First-principles data

r2SCAN gives CaLaO4 in Cm, No. 8 a distance between nearest oxygen atoms of 1.34 Å, a La–O nearest-neighbor distance of 2.29 Å and a Ca–O nearest-neighbor distance of 2.35 Å. r2SCAN predicts that Ba2O6YZr in Fm-3m, No. 225 has a Zr–O nearest-neighbor distance of 2.09 Å, an Y–O nearest-neighbor distance of 2.23 Å and a Ba–O nearest-neighbor distance of 3.05 Å. r2SCAN+rVV10 predicts that CsRbAl2Br8 in R-3 has an Al–Br nearest-neighbor distance of 2.30 Å, a Rb–Br nearest-neighbor distance of 3.44 Å and a Cs–Br nearest-neighbor distance of 3.71 Å. r2SCAN gives AuBaGa in P213, No. 198 an Au–Ga nearest-neighbor distance of 2.52 Å and a Ba–Au nearest-neighbor distance of 3.34 Å.